DFT results

Cu2InGaTe2Se2 (space group C2), (110) surface, ending in Cu over Se, from the bulk band edges / HSE06 / surface electron affinity 4.3 eV
In(TeO3)F (space group #14), calculated at 300 K / r²SCAN+rVV10 / κL along a 1.6 W m-1 K-1 / b-axis lattice thermal conductivity 4.2 W m-1 K-1 / κ_lat (c axis) 3.9 W m-1 K-1